Simulation summary

formula; space group; system; functional; remark; result
Al₂Se₅; C2/m, no. 12; neutral Va_Al, simulation box of 42 atoms; DFT-LDA; doubtful; "total spin magnetic moment of the cell 0.000 μ_B; max. atomic spin moment ms 0.000 μ_B"
AlGa₂As₂Sb; Pm, no. 6; neutral Va_As (site 4 of 4), simulation box of 24 atoms; AM05; doubtful; "total spin magnetic moment of the cell 0.000 μ_B; max. atomic spin moment ms 0.000 μ_B"
MnBaS₂O₈; R-3, no. 148; neutral Cuᵢ, simulation box of 36 atoms; r2SCAN meta-GGA; -; "total spin magnetic moment of the cell 14 μ_B; max. atomic spin moment ms 4.407 μ_B"
AlIn₂Sc₂N₅; R-3m, no. 166; neutral Va_In, simulation box of 40 atoms; r2SCAN+rVV10; doubtful: the moment doesn't fit the electron count, so bands are partly filled on this k-mesh; "total spin magnetic moment of the cell 1.308 μ_B; max. atomic spin moment ms 0.426 μ_B"
ordered WSe₀.₇₅Te₁.₂₅; P3m1, no. 156; As_Te (site 3 of 5), site fraction 1/15; SOGGA11; doubtful; "total spin magnetic moment of the cell 0.179 μ_B; max. atomic spin moment ms 0.030 μ_B"
β-NaFeO2-type magnesium silicon nitride; -; vanadium incorporated on the Si sublattice, site fraction 1/8; TASK; -; "total spin magnetic moment of the cell 0.999 μ_B; max. atomic spin moment ms 1.068 μ_B"
AZTS; I-42m, no. 121; Br_S, site fraction 1/16; DFT (PBEsol); doubtful; "total spin magnetic moment of the cell 0.145 μ_B; max. atomic spin moment ms 0.024 μ_B"
wolframite-type indium orthoniobate; -; Cu_In, 25% Cu doping; LDA+U; -; "total spin magnetic moment of the cell 1.999 μ_B; max. atomic spin moment ms 0.880 μ_B"
cubic yttrium sesquioxide; Ia-3, no. 206; Pb_Y (site 1 of 2), site fraction 1/16; vdW-DF-cx; -; "total spin magnetic moment of the cell 1 μ_B; max. atomic spin moment ms 0.221 μ_B"
zinc-blende ZnS; F-43m, no. 216; Nb_Zn, site fraction 1/16; r2SCAN meta-GGA; -; "total spin magnetic moment of the cell 1.072 μ_B; max. atomic spin moment ms 0.784 μ_B"
Rb2N3I; P4/mbm; Te substituting for I, 1 in 8; TASK; -; total spin magnetic moment of the cell 0.989 μ_B
kyanite (Al₂SiO₅); -; Bi_Si (site 1 of 2), site fraction 1/4; rSCAN; -; "total spin magnetic moment of the cell 1 μ_B; max. atomic spin moment ms 0.236 μ_B"
KRbS; Pnma, no. 62; As_S, site fraction 1/8; v2-sregTM; -; "total spin magnetic moment of the cell 1.011 μ_B; max. atomic spin moment ms 0.333 μ_B"
Fr2ZnTe2; C2/c; neutral H interstitial, 30-atom cell; r2SCAN meta-GGA; -; "total spin magnetic moment of the cell 1 μ_B; max. atomic spin moment ms 0.697 μ_B"
MnFr₂Cl₄; I4/mmm, no. 139; neutral Va_Mn, simulation box of 28 atoms; r2SCAN meta-GGA; -; "total spin magnetic moment of the cell 3 μ_B; max. atomic spin moment ms 4.511 μ_B"
Al₃GaIn₄N₈; Pm, no. 6; neutral Va_In (site 3 of 4), simulation box of 32 atoms; r2SCAN meta-GGA; -; "total spin magnetic moment of the cell 3 μ_B; max. atomic spin moment ms 0.634 μ_B"